First-principles data

According to DFT (r2SCAN), the barium calcium zirconium oxide Ba4CaZr5O15 [I-42m, no. 121] has a hole mass (in the ab plane) of 3.2 m_e and a hole mass (along c) of 13 m_e. At the DFT (r2SCAN) level, a neutral Si-site vacancy in Ti4SiC2 [Cmcm, no. 63] (μ_Si at the Si-rich limit) shows a defect formation energy of 2.7 eV. According to r2SCAN+U, Fe(SeO4)F [P-1, no. 2] (600 K) has a lattice thermal conductivity of 2.0 W/(m K), an isotopically pure lattice thermal conductivity of 2.0 W/(m K), a lattice thermal conductivity in 100 nm grains of 1.8 W/(m K), a lattice thermal diffusivity of 0.71 mm²/s, an isochoric heat capacity of 2.83 MJ/(m³ K) and a heat capacity weighted anharmonic linewidth percent of frequency of 5.8. At the DFT (r2SCAN) level, Zr4SbAs2P [P-6m2, no. 187] shows a volume of 21 Å³ per atom. At the DFT (r2SCAN) level, CrCo [Cm] shows a resistivity times mean free path along worst axis of 14.9 ×10⁻¹⁶ Ω m² and a spin polarisation of current of -10 %. At the DFT (r2SCAN) level, Ta2AuAl3 [P63/mmc] shows a net moment of 0.0 μB per atom. According to DFT (r2SCAN), Li4ZnAl3 intermetallic [P-4m2, no. 115] has an interband ε2 (0.5 eV) of 43, an interband ε2 (0.75 eV) of 29, an interband ε2 (1 eV) of 7.0, an interband ε2 (1.25 eV) of 2.7, an interband ε2 (1.5 eV) of 2.6 and an interband ε2 (2 eV) of 18. At the BLYP level, the barium yttrium sulfide Ba2Y2S5 [Ima2, no. 46] shows a hole mass (harmonic mean over directions) of 0.547 m_e. According to r2SCAN+U, the sodium molybdenum fluoride Na3MoF7 [Cm, no. 8] has an energy above hull of 1 meV/atom and a density of 3.39 g/cm³. According to r2SCAN shifted to the HSE06 gap, Na2Ni2ZrS4 [P-1] has a calculated onset above band gap of 0.17 eV, an onset of direct absorption at 10 per μm of 0.93 eV, a direct absorption at 589 nm of 11 per μm and an efficiency of an ideal solar cell 0.5 μm thick by direct absorption of 20.6 %. At the DFT (r2SCAN) level, PdAu2Zn intermetallic [I4/mmm, no. 139] shows a mean interband ε2 from 800 to 2500 nm of 17. At the HSE06+BSE level, the lanthanum vanadium oxide LaVO4 [P4/nbm, no. 125] (under an applied pressure of 1.5 GPa) (remark: doubtful) shows a binding energy of the lowest direct exciton of 1.024 eV and a refractive index at 589 nm with excitons of 2.289. According to DFT (r2SCAN), a dilute As solute in L12 TiPt3 [Pm-3m] (remark: it replaces Ti) has a heat of solution at saturation of 1.51 eV, a change of volume of 2.7 Å³ per solute atom and a strongest binding with a neighbouring vacancy of 0.01 eV. At the r2SCAN+rVV10 level, 1T-ZrS2 shows a bulk over shear modulus of 1.48, a longitudinal sound speed of 4.37 km/s, a transverse sound speed of 2.61 km/s, a mean sound speed of 2.88 km/s, a Debye temperature of 303 K and a minimum lattice thermal conductivity of 0.66 W/(m K). According to r2SCAN + SOC, holes in anti-Ruddlesden-Popper Sr4Sb2O [I4/mmm] has a Seebeck coefficient at 900 K (doping 1e+18 per cm³) of 610 μV/K, a Seebeck coefficient at 900 K (doping 1e+19 per cm³) of 416 μV/K, a Seebeck coefficient at 900 K (doping 1e+20 per cm³) of 225 μV/K and a Seebeck coefficient at 900 K (doping 1e+21 per cm³) of 74 μV/K. At the Boltzmann equation in the hybrid HSE06 level, AgCuHgGeSe4 [I-4] (temperature: 300) shows a mean lattice thermal conductivity at 300 K by the Boltzmann equation in HSE06 of 1.06 W/(m K), a lattice thermal conductivity in its worst direction at 300 K by the Boltzmann equation in HSE06 of 0.98 W/(m K), a ratio of the best direction's lattice thermal conductivity to the worst's at 300 K by the Boltzmann equation in HSE06 of 1.14, a mean width of the phonons, as a share of their frequency, at 300 K by the Boltzmann equation in HSE06 of 5.30 % and a share of the lattice thermal conductivity that is tunnelling between modes at 300 K by the Boltzmann equation in HSE06 of 10.00 %.